Zr4AlSiN2 (P-6m2) by PET-MAD-S 1.6 (machine-learned potential) => volume of the unit cell (8 atoms) 128.0 Å³
Pb2CGe (P3m1) by r2SCAN => volume of the unit cell 299.5 Å³, number of formula units Z 3
Hf2CrMn (Fm-3m) by HSE06 => volume of the unit cell (16 atoms) 274.8 Å³
Ge3SrZn4 (P4/mmm) by r2SCAN => volume of the unit cell (8 atoms) 153.9 Å³
AlN2Ti (Cm) by PBEsol => volume of the unit cell (32 atoms) 334.0 Å³
Cu2In5Ti4 (I4/mmm) by r2SCAN => volume of the unit cell (Z = 2) 408.1 Å³
AlBi2FeO6 (I4/m) by LDA => volume of the unit cell (20 atoms) 208.7 Å³
OSb2Se2 (Cmc21) by r2SCAN => volume of the unit cell 478.6 Å³, number of formula units Z 4
BaO6SrZr2 (Amm2) by PBEsol => volume of the unit cell (20 atoms) 287.8 Å³
Ta (Im-3m) by PBE => volume of the unit cell 36.52 Å³, number of atoms in the cell 2
Ba7LuO48Ta16 (Cm) by B3LYP => volume of the unit cell 2261 Å³, number of atoms in the cell 144, volume per atom 15.70 Å³
PS2ScTe2 (C2) by PET-OMAD-S+D3(BJ) (machine-learned potential) => volume of the unit cell (12 atoms) 301.3 Å³
Mg2Cd3S5 (R3m) by r2SCAN => volume of the unit cell (hexagonal axes) 727.2 Å³, number of formula units Z 3
Mg3S4Se2Sn3 (P3m1) by PET-OMat-S (machine-learned potential) => volume of the unit cell (Z = 1) 267.0 Å³
MgSi2SrZn (I-4m2) by PBEsol => volume of the unit cell (10 atoms) 201.8 Å³, volume per atom 20.18 Å³
Al2GaInP3Sb (Imm2) by PET-OMat-S (machine-learned potential) => volume of the unit cell 779.1 Å³, number of formula units Z 4
SiSn (R-3m) by PET-MAD-S 1.6 (machine-learned potential) => volume of the unit cell (hexagonal axes) 323.7 Å³, number of atoms in the cell 12
C3N3Ti4V2 (P3m1) by r2SCAN => volume of the unit cell (12 atoms) 117.0 Å³, volume per atom 9.749 Å³
CuFrLa2S4 (Cmcm) by r2SCAN+rVV10 => volume of the unit cell 873.0 Å³, number of atoms in the cell 32, volume per atom 27.28 Å³
BrPoSb (P3m1) by PET-MAD-S 1.6+D3(BJ) (machine-learned potential) => volume of the unit cell 99.33 Å³, number of atoms in the cell 3
HfZr3S8 (P-4m2) by r2SCAN+D3(BJ) => volume of the unit cell 244.9 Å³, number of formula units Z 1, volume per atom 20.40 Å³
Ti3InN2 (P63/mmc) by PBEsol => volume of the unit cell 149.0 Å³, number of atoms in the cell 12, volume per atom 12.41 Å³
B1 indium(III) phosphide by r2SCAN => volume of the unit cell 165.9 Å³, number of formula units Z 4
In3Ni2 (P-3m1) by HSE06 => volume of the unit cell (Z = 1) 87.99 Å³, volume per atom 17.60 Å³
B2Fe2Ga (Cmmm) by r2SCAN => volume of the unit cell 91.58 Å³, number of formula units Z 2
Al3Cu2Ru (P-3m1) by r2SCAN+rVV10 => volume of the unit cell (Z = 1) 77.63 Å³, volume per atom 12.94 Å³
sigma-phase AlTa2 by r2SCANh => volume of the unit cell 508.2 Å³, number of atoms in the cell 30
CuSn3Zr5 (P63/mcm) by r2SCAN => volume of the unit cell 380.3 Å³, number of atoms in the cell 18
Ag2HgSnS2Se2 (Amm2) by TM (remark: doubtful: the cells may differ in a second way, such as a distortion that only some of them made, so their differences needn't come from the stated change) => volume of the unit cell (32 atoms) 814.9 Å³, volume per atom 25.47 Å³
C2Ge3Si3 (Pmm2) by LDA => volume of the unit cell (8 atoms) 124.0 Å³
SSeTa (R3m) by PBE+D3(BJ) => volume of the unit cell (hexagonal axes, 9 atoms) 179.5 Å³
Co3Al2B2 (Cmmm) by r2SCAN+rVV10 => volume of the unit cell 134.4 Å³, number of formula units Z 2